DFT results

1. LiLa2MnO6 in R-3: r²SCAN+U conventional cell volume (hexagonal axes, 30 atoms) 342.6 Å³
2. AgGaS2 in Pna21: PET-OMAD-S (machine-learned potential) volume of the unit cell 336.0 Å³, number of atoms in the cell 16, volume per atom 21.00 Å³
3. HgV2O6 in C2/m: r²SCANh conventional cell volume (18 atoms) 244.6 Å³, volume per atom 13.59 Å³
4. Ba2SrLu4O9 in R3: mBEEF unit cell volume (hexagonal axes, 48 atoms) 768.0 Å³
5. B2 KBr: PET-MAD-S 1.6 (machine-learned potential) unit cell volume (Z = 1) 63.27 Å³
6. NaAlTe2 in I4/mcm: PET-OMAD-S+D3(BJ) (machine-learned potential) cell volume V (16 atoms) 413.8 Å³
7. L21 TaFe2Al: EAM (force field) unit cell volume (16 atoms) 217.1 Å³
8. InY2Ag in P4/mmm: r²SCAN volume of the conventional unit cell (Z = 1) 100.9 Å³
9. TiTc2O6 in C2/m: r²SCAN unit cell volume 186.5 Å³, number of formula units Z 2, volume per atom 10.36 Å³
10. NdAlGe in I41md: PBEsol unit-cell volume 259.8 Å³, number of atoms in the cell 12
11. Au7Zn5 in C2/m: r²SCAN conventional cell volume (Z = 2) 389.3 Å³
12. Y2Cu2MgS5 in Cmcm: r²SCAN+rVV10 unit cell volume 816.4 Å³, number of formula units Z 4
13. HfSiO4 in F222: SevenNet-0+D3(BJ) (machine-learned potential) unit cell volume (48 atoms) 893.5 Å³
14. Ta2GaC in R3m: r²SCAN cell volume V (hexagonal axes, 12 atoms) 169.6 Å³
15. Cu3NiO4 in Pmn21: PBE+U unit-cell volume (Z = 2) 185.9 Å³
16. SnF2 in Fm-3m: PET-MAD-S 1.6 (machine-learned potential) conventional cell volume (Z = 4) 196.0 Å³, volume per atom 16.33 Å³